Simulation summary

| compound | space group | system | functional | electron effective mass [mₑ] |
|---|---|---|---|---|
| AlB2N3 | I-4m2, tetragonal | +0.8% equibiaxial strain in (001) | revPBE | 0.39 |
| As2BaCd2 | P63/mmc, hexagonal | - | r2SCAN+rVV10 | 0.12 |
| AlBAs2 | P-4m2 | -1% biaxial strain in the (001) plane | WC | 0.43 |
| LaMgO4Sc | I4mm, tetragonal | in the MgLaLuO4 lattice | r2SCAN | 0.66 |